Within HSE06, SnBeP2 (I-42d, No. 122) is found to have a calculated minimum direct energy gap of 1.76 eV, a bandgap calculated with spin–orbit coupling (SOC) of 1.60 eV and a calculated SOC-corrected minimum direct gap of 1.72 eV. antimony telluride iodide (C2/m, No. 12) (using the r2SCAN-rVV10 relaxed structure) was studied in QSGW with the vertex, where its calculated minimum direct energy gap equals 1.84 eV.